First-principles data

Compound	Space group	Functional	Result
Ag2BaSiS2Te2	C2	r2SCAN	volume of the unit cell (Z = 2) 443.6 Å³; volume per atom 27.72 Å³
KNiHf2F11	C2/m	PBE+U	volume of the unit cell 459.0 Å³; number of atoms in the cell 30
Pd2HfO6	P-31m	HSE06	volume of the unit cell 98.94 Å³; number of atoms in the cell 9
Hf2SnZrSi4O16	Immm	r2SCAN+D3(BJ)-ATM	volume of the unit cell 483.0 Å³; number of atoms in the cell 48; volume per atom 10.06 Å³
BiCa2Br	R-3m	HSE06	volume of the unit cell (hexagonal axes, Z = 3) 401.4 Å³
GaInSb2	Cm	LDA	volume of the unit cell 491.1 Å³; number of formula units Z 4
Bi2In3	C2/m	HSE06	volume of the unit cell 327.0 Å³; number of formula units Z 2
Pd2Si	P4/nmm	HSE06	volume of the unit cell (6 atoms) 86.85 Å³
Sn4AuCo2	R-3m	PBEsol	volume of the unit cell (hexagonal axes) 398.9 Å³; number of formula units Z 3; volume per atom 18.99 Å³
Ta3RhO8	P2/m	vdW-DF2	volume of the unit cell 152.5 Å³; number of atoms in the cell 12
AuBSe2	I-42d	vdW-DF-C09	volume of the unit cell (Z = 4) 306.7 Å³
GaCuHf	P-62m	r2SCAN	volume of the unit cell (Z = 3) 142.0 Å³